| Formula | Space group | Functional | Fully quasiharmonic direction-averaged coefficient of linear thermal expansion at 300 K (r²SCAN+U) [10⁻⁶/K] | Degree of cancellation of the positive thermal expansivity contribution by negative-γ phonon modes at T = 300 K (Hubbard-corrected r2SCAN) [%] | measured |
|---|---|---|---|---|---|
| orthorhombic WO2 | Pnma, no. 62 | r²SCAN+U | 3.9 | 0.00 | WO2 (P21/c): linear thermal expansion coefficient 2.6 10⁻⁶/K (293 K) |